Computed values

Calculations on W₄Ag₃ (Fmm2) with PBE yield a volume of the unit cell of 468.1 Å³ and a number of atoms in the cell of 28.
Calculations on CdTaNbO6 (Cm) with LDA yield a volume of the unit cell of 231.5 Å³, a number of formula units Z of 2 and a volume per atom of 12.86 Å³.
With r2SCAN, we obtain for AuSnF₈ (C2/c) a volume of the unit cell (Z = 4) of 563.6 Å³.
With r2SCAN+rVV10, we obtain for CsAuAs₂ (C2/m) a volume of the unit cell (8 atoms) of 246.7 Å³.